In experiments on Br6Cs2NaY (Fm-3m), the density is 3.9 g/cm³ (Ce-doped). With r²SCAN+rVV10, we obtain for elpasolite Br6Cs2NaY an energy above hull of 0.0 meV/atom, a cohesive energy of 3.70 eV/atom and a density of 4.04 g/cm³.
Calculations on AgCuY (C2/m, monoclinic) with r2SCAN meta-GGA yield a shear modulus of 30.3 GPa, a Young's modulus of 81.5 GPa, a Poisson ratio of 0.34, a density of 7.34 g/cm³, a hydrostatic bulk modulus of 87.0 GPa and a universal anisotropy index of 1.2.